First-principles data

Task: estimate the hybrid DFT (HSE06) result for lead titanium zirconium oxide (Pb$_2$TiZrO$_6$) in Pmm2.
Answer: cell volume V 138.6 Å³ and number of formula units Z 1

Q: What does PBE+D3(BJ) give for ScVTe4 in P-6m2?
A: The volume of the unit cell is 156.6 Å³, the number of atoms in the cell is 6 and the volume per atom is 26.10 Å³.

Q: What does DFT (r2SCAN) give for lanthanum yttrium oxide (La$_2$YO$_2$) in I4/mmm?
A: The cell volume V (Z = 2) is 294.7 Å³.

Task: estimate the DFT (r2SCAN) result for Sc2Fe5GaB2 in P4/mbm.
Answer: unit-cell volume (20 atoms) 237.4 Å³ and volume per atom 11.87 Å³

Q: What does r²SCAN+rVV10 give for GaSe2 in Pm?
A: The volume of the conventional unit cell (6 atoms) is 150.7 Å³ and the volume per atom is 25.12 Å³.

Q: What does BLYP give for KCdP in P4/nmm?
A: The volume of the conventional unit cell is 168.8 Å³ and the number of formula units Z is 2.

Q: What does DFT (PBEsol) give for cubic Cs2MgGeCl6 in Fm-3m, cubic?
A: The cell volume V (40 atoms) is 1085 Å³.

Task: estimate the DFT (r2SCAN) result for Al$_7$P$_2$As$_3$Sb$_2$ in Cm.
Answer: unit-cell volume 668.3 Å³, number of atoms in the cell 28 and volume per atom 23.87 Å³

Task: estimate the r²SCAN+rVV10 result for rubidium potassium copper oxide (Rb$_4$KCuO$_3$) in Immm.
Answer: cell volume 423.2 Å³ and number of formula units Z 2

Q: What does DFT (r2SCAN) give for neodymium palladium arsenide (NdPdAs) in P6$_3$/mmc?
A: The unit cell volume is 128.8 Å³ and the number of formula units Z is 2.

Q: What does DFT (r2SCAN) give for the Sr-Pt-Ag compound SrPt$_4$Ag in F$\bar{4}$3m?
A: The unit cell volume is 443.8 Å³ and the number of atoms in the cell is 24.

Task: estimate the DFT (PBE) result for infinite-layer SrCuO$_2$.
Answer: volume of the unit cell 54.32 Å³ and number of formula units Z 1